First-principles data

formula	symmetry	functional	result
Ca1 In4 Mg2	No. 139	r2SCAN	In 5s orbital occupancy per atom 1.3; DOS-weighted average of E − EF over occupied In 5s states -5.51 eV; In 5p orbital occupancy per atom 2.6; DOS-weighted average of E − EF over occupied In 5p states -2.84 eV
Ga4 Ir3 La2 Ni1	No. 115	r2SCAN	La 5d orbital occupancy per atom 2.0; DOS-weighted average of E − EF over occupied La 5d states -3.00 eV; La 4f orbital occupancy per atom 0.2; DOS-weighted average of E − EF over occupied La 4f states -2.01 eV; Ni 3d orbital occupancy per atom 8.9; DOS-weighted average of E − EF over occupied Ni 3d states -1.91 eV
Bi4 La2 O9	No. 165	r2SCAN	La 5d orbital occupancy per atom 1.2; La 5d-band center vs. VBM (occupied states) -3.34 eV; La 4f orbital occupancy per atom 0.2; La 4f-band center vs. VBM (occupied states) -2.28 eV; Bi 6s orbital occupancy per atom 1.8; Bi 6s-band center vs. VBM (occupied states) -8.94 eV
Cu1 Ge1 Ni14	No. 38	r2SCAN	Ni 3d orbital occupancy per atom 8.8; DOS-weighted average of E − EF over occupied Ni 3d states -2.25 eV; Cu 3d orbital occupancy per atom 9.7; DOS-weighted average of E − EF over occupied Cu 3d states -3.35 eV; Ge 4s orbital occupancy per atom 1.5; DOS-weighted average of E − EF over occupied Ge 4s states -10.12 eV
Al1 Ir1 Mg1 Ni1	No. 216	r2SCAN	Ni 3d orbital occupancy per atom 9.0; DOS-weighted average of E − EF over occupied Ni 3d states -2.17 eV; Ir 5d orbital occupancy per atom 8.5; DOS-weighted average of E − EF over occupied Ir 5d states -3.12 eV; Al 3p orbital occupancy per atom 2.6; DOS-weighted average of E − EF over occupied Al 3p states -4.11 eV
Ag3 La3 Sc2	No. 71	r2SCAN	La 5d orbital occupancy per atom 2.4; DOS-weighted average of E − EF over occupied La 5d states -1.49 eV; La 4f orbital occupancy per atom 0.1; DOS-weighted average of E − EF over occupied La 4f states -1.36 eV; Sc 3d orbital occupancy per atom 1.7; DOS-weighted average of E − EF over occupied Sc 3d states -0.90 eV
Ga1 Hf4 Rh1	No. 97	r2SCAN	Ga 4p orbital occupancy per atom 2.6; DOS-weighted average of E − EF over occupied Ga 4p states -2.76 eV
Ti3Cr2Ge3	P63/mcm	r2SCAN	Ti 3d orbital occupancy per atom 2.9; DOS-weighted average of E − EF over occupied Ti 3d states -1.91 eV; Cr 3d orbital occupancy per atom 5.1; DOS-weighted average of E − EF over occupied Cr 3d states -2.62 eV; Ge 4s orbital occupancy per atom 1.4; DOS-weighted average of E − EF over occupied Ge 4s states -9.66 eV